| Compound | Space group | Method | ρλ along the worst axis [×10⁻¹⁶ Ω m²] |
|---|---|---|---|
| Sr2Mg3Ir2 | C2/m | DFT-r2SCAN | 30.5 |
| trigonal Mg$_{6}$RhCu$_{2}$ | P$\bar{3}$m1 | DFT-r2SCAN | 11.7 |
| tetragonal Ba$_{2}$MgPt$_{4}$Sn$_{3}$ | P$\bar{4}$m2 | DFT-r2SCAN | 26.0 |
| tetragonal Y$_{2}$Sc$_{3}$ | I4/mmm | DFT-r2SCAN | 58.4 |